DFT results

According to GGA-PBEsol, InAlBi2 (space group I-42d) has a cell volume of 556.6 Å³ and a number of atoms in the cell of 16.